Simulation summary

Calculations on rhombohedral cadmium manganese oxide (CdMnO$_{2}$) in R$\bar{3}$m, No. 166 (element: O) with r²SCAN+U, harmonic, at constant volume yield a harmonic isochoric heat capacity at 298 K from r2SCAN with a Hubbard U correction of 87.6 J/(mol K).
With r²SCAN+U, harmonic, at constant volume, we obtain for orthorhombic calcium silver vanadium oxide (CaAgVO$_{4}$) in Pnma, No. 62 a harmonic isochoric heat capacity at 298 K from r2SCAN with a Hubbard U correction of 137.2 J/(mol K).
Calculations on ZnPt3O6 in Cmmm (element: Zn) with r²SCAN+U, harmonic, at constant volume yield a harmonic isochoric heat capacity at 298 K from r2SCAN with a Hubbard U correction of 182 J/(mol K).
Calculations on triclinic lithium molybdenum oxide (Li$_{4}$MoO$_{5}$) in P$\bar{1}$, No. 2 with r²SCAN+U, harmonic, at constant volume yield a harmonic isochoric heat capacity at 298 K from r2SCAN with a Hubbard U correction of 185 J/(mol K).
With r²SCAN+U, harmonic, at constant volume, we obtain for TiSnO4 in Pmma a harmonic isochoric heat capacity at 298 K from r2SCAN with a Hubbard U correction of 111.0 J/(mol K).